Computed values

CeFe2BeB5 [Imm2]
functional: DFT (r2SCAN)
unit cell volume (18 atoms): 169.6 Å³

RbNaTeCl6 [P312]
functional: DFT-PBEsol
volume of the unit cell (Z = 1): 298.0 Å³

Cd3F2BrCl3 [Fmm2]
functional: PBEsol+D3(BJ)
volume of the unit cell: 955.9 Å³
number of atoms in the cell: 36

U3Ni4Si4 [Immm]
functional: DFT (r2SCAN)
unit cell volume (Z = 2): 365.2 Å³

matlockite-type BaClF [P4/nmm]
functional: r2SCANh
conventional cell volume: 140.2 Å³
number of atoms in the cell: 6
volume per atom: 23.36 Å³

AgCdInSe3 [Cc]
functional: hybrid DFT (HSE06)
cell volume (24 atoms): 685.4 Å³

Li7Ge2 [Cmmm]
functional: DFT (r2SCAN)
unit cell volume: 540.4 Å³
number of formula units Z: 4

Y4Ni16B3C [P-6m2]
functional: DFT-PBE
unit cell volume (Z = 1): 295.9 Å³
volume per atom: 12.33 Å³

NiTe2 [R-3m]
functional: optB88-vdW
unit cell volume (hexagonal axes): 234.1 Å³
number of formula units Z: 3

Si
functional: revPBE
unit cell volume (8 atoms): 165.8 Å³

Ti2MoAs5 [P-6m2]
functional: r2SCAN+rVV10
unit cell volume: 154.1 Å³
number of atoms in the cell: 8

antifluorite Rh2As
functional: DFT (LDA)
conventional cell volume (12 atoms): 179.8 Å³

Fe9Al2In10 [C2]
functional: DFT-PBEsol
cell volume V: 686.5 Å³
number of formula units Z: 2

PdAu2 [Cmcm]
functional: DFT (r2SCAN)
unit-cell volume (Z = 4): 199.7 Å³
volume per atom: 16.64 Å³

LaAl2AmO6 [Imm2]
functional: DFT (r2SCAN)
unit cell volume (Z = 2): 215.0 Å³

delafossite AgCoO2 [R-3m]
functional: DFT-PBE
volume of the conventional unit cell (hexagonal axes): 131.6 Å³
number of formula units Z: 3

Zn2HfO4 [C2/m]
functional: DFT (r2SCAN)
cell volume: 178.1 Å³
number of formula units Z: 2

RbAg2PO4 [I-42m]
functional: DFT (r2SCAN)
volume of the conventional unit cell: 239.2 Å³
number of atoms in the cell: 16

Ag2Ga3Sn [C2/m]
functional: DFT-PBEsol
unit cell volume (Z = 2): 223.0 Å³
volume per atom: 18.59 Å³

Ni2Si [Fm-3m]
functional: MACE-MPA-0 (machine-learned potential)
unit cell volume (Z = 4): 151.5 Å³

LaAu2Si2 [I4/mmm]
functional: DFT (r2SCAN)
unit cell volume (10 atoms): 195.9 Å³

C15 ZrZn2 [Fd-3m]
functional: BLYP
volume of the conventional unit cell (Z = 8): 425.0 Å³

MgZnSbN3 [Cc]
functional: DFT (r2SCAN)
unit-cell volume (24 atoms): 317.0 Å³

LaScO2S [P4mm]
functional: WC
unit cell volume: 89.55 Å³
number of formula units Z: 1